Computed values

We ran r2SCAN+rVV10 shifted to the HSE06 gap on orthorhombic Ga(NH3)F3 [Aem2] and found that its refractive index at 589 nm (along a) is 1.49, its refractive index at 589 nm (along b) is 1.50 and its refractive index at 589 nm (along c) is 1.50.